Calculated properties

r2SCAN meta-GGA run on YIn3N4 (space group Pnma) finished: crystal density = 6.21 g/cm3, cohesive energy of the solid = 4.28 eV/atom
r2SCAN+rVV10 run on amorphous SnO2-ZnO-Al2O3 (molar ratio 45.3:44.2:10.5) (remark: a learned potential made the glass) finished: mass per unit volume = 5.793 g/cm3, modulus of elasticity in tension = 127.440 GPa, average cation coordination = 5.058, bond length averaged over all bonds = 1.998 Å, ΔE_form = -1.971 eV/atom
r2SCAN+rVV10 run on amorphous La2O3-Bi2O3-HfO2 (molar ratio 45:35.1:19.8) (remark: a learned potential made the glass) finished: volumetric mass density = 7.39 g/cm3
r2SCAN meta-GGA run on LiSr2Mg2GaN4 (space group P21/m) finished: crystal density = 4.31 g/cm3, energy above the convex hull of competing phases = 3 meV atom⁻¹, cohesive energy of the solid = 3.87 eV/atom